DFT results

Within r2SCAN meta-GGA, Rb4IO6 [R-3c, #167] is found to have a mean Bader charge (Rb) of 0.86 e, a mean Bader charge (I) of 3.59 e and a mean Bader charge (O) of -1.17 e.

La2MgCoSn [P4/mmm, #123] was studied in r2SCAN meta-GGA, where its mean Bader charge (La) equals 1.14 e, its mean Bader charge (Mg) equals 1.38 e, its mean Bader charge (Co) equals -1.96 e and its mean Bader charge (Sn) equals -1.70 e.

Within r2SCAN meta-GGA, Ta5Al3 [C2/m, #12] is found to have a mean Bader charge (Ta) of 0.08 e.

Within r2SCAN meta-GGA, Ti5NbPd4 [P4/mmm, #123] is found to have a mean Bader charge (Ti) of 1.23 e, a mean Bader charge (Nb) of -0.61 e and a mean Bader charge (Pd) of -1.39 e.

Fe4CoNi [C2/m, #12] was studied in r2SCAN meta-GGA, where its mean Bader charge (Fe) equals 0.16 e, its mean Bader charge (Co) equals -0.23 e and its mean Bader charge (Ni) equals -0.41 e.

K5NaCl6 [C2/m] was studied in r²SCAN+rVV10, where its mean Bader charge (K) equals 0.84 e, its mean Bader charge (Na) equals 0.89 e and its mean Bader charge (Cl) equals -0.85 e.

Sc6Ga2CO [Fm-3m, #225] was studied in r2SCAN meta-GGA, where its mean Bader charge (Sc) equals 1.45 e, its mean Bader charge (Ga) equals -2.35 e, its mean Bader charge (C) equals -2.42 e and its mean Bader charge (O) equals -1.59 e.

Within r2SCAN meta-GGA, CaLaMg2 [P4/mmm, #123] is found to have a mean Bader charge (Ca) of 1.21 e, a mean Bader charge (La) of 0.57 e and a mean Bader charge (Mg) of -0.89 e.